Simulation summary

We ran HSE on Ra2LaRuO6 (radium lanthanum ruthenium oxide) (space group Fm-3m, no. 225) (remark: not the ground state) and found that its cell volume (Z = 4) is 639.5 Å³.
When LiRu6P4 (lithium ruthenium phosphide) (space group P-6m2, no. 187) is calculated with r²SCAN, the cell volume is 148.2 Å³ and the number of atoms in the cell is 11.
We ran r²SCAN on ReAs4 (rhenium arsenide) (space group P-1, no. 2) and found that its cell volume is 195.1 Å³ and its number of atoms in the cell is 10.
We ran r²SCAN on BaSrLuAsO6 (space group F-43m) and found that its cell volume (40 atoms) is 522.3 Å³.
We ran GGA-PBEsol on Zr2VN3 (zirconium vanadium nitride) (space group Amm2, no. 38) and found that its cell volume is 130.3 Å³, its number of atoms in the cell is 12 and its volume per atom is 10.86 Å³.
When CaIn2As2 (calcium indium arsenide) (space group R-3m, no. 166) is calculated with rev-vdW-DF2, the cell volume (hexagonal axes) is 404.2 Å³ and the number of atoms in the cell is 15.
When NbCo3P2 (space group Ama2) is calculated with r2SCAN+rVV10, the cell volume (Z = 24) is 1678 Å³.
When Ag3Hg2In3Te8 (silver mercury indium telluride) (space group P-4, no. 81) is calculated with HSE, the cell volume is 551.7 Å³ and the number of formula units Z is 1.